- In4GeSe4 in Pa-3: r2SCAN+rVV10 unit cell volume 1984 Å³, number of formula units Z 8
- Rb2AgInCl6 double perovskite in Fm-3m: PET-OMat-S (machine-learned potential) unit cell volume 1175 Å³, number of atoms in the cell 40